| Formula | Symmetry | System | Method | Remark | Result |
|---|---|---|---|---|---|
| Mn3CoRh2As3 | Amm2 | - | r2SCAN | - | partial DOS of Mn 3d states at E_F per eV and Mn atom 0.50; partial DOS of Co 3d states at E_F per eV and Co atom 0.93; partial DOS of Rh 4d states at E_F per eV and Rh atom 0.64; partial DOS of As 4s states at E_F per eV and As atom 0.034; partial DOS of As 4p states at E_F per eV and As atom 0.32 |
| Ge1 Sc1 Sm1 | I4/mmm | - | r2SCAN | - | density of states at the Fermi energy 0.51 per eV per atom |
| NbSe2I2 | C2/m | sheet, 1 layer | rev-vdW-DF2 | - | energy of cleavage 0.2 J/m2 |
| As4 Cu1 Zr2 | P4̄m2 | biaxially strained by +0.75% in the (001) plane | HISS | - | density of states within about 0.2 eV of the Fermi energy 0.145 states/eV per atom; strain energy 1.352 meV atom⁻¹; mean in-plane stress σ_∥ (positive = tensile) 1.557 GPa |
| As1 Bi1 O6 W1 | Amm2 | - | HSE06 | - | computed E_g (direct) 3.78 eV; theoretical density 7.32 g/cm³; energy relative to the most stable decomposition products 20 meV atom⁻¹ |
| C1 La8 Pd2 Ru1 | P2/m | - | r2SCAN | - | Pd 4d PDOS per atom integrated over occupied states 9.2; centre of gravity of the occupied Pd 4d states with respect to the Fermi energy -3.82 eV; C 2p PDOS per atom integrated over occupied states 3.1; centre of gravity of the occupied C 2p states with respect to the Fermi energy -1.93 eV |
| C1 F1 La1 N2(100) | Cmcm | slab thickness = 7.7 Å | sX-LDA | - | computed energy gap 4.1 eV |
| Cr4 S3 Se3 | R3 | - | r²SCAN and PBEsol+U | signs depend on the cell's orientation | piezoelectric strain coefficient d11 0.7 pC/N; piezoelectric strain coefficient d14 1.2 pC/N; piezoelectric strain coefficient d15 -0.1 pC/N; piezoelectric strain coefficient d22 -0.5 pC/N; piezoelectric strain coefficient d31 0.6 pC/N; piezoelectric strain coefficient d33 -1.0 pC/N |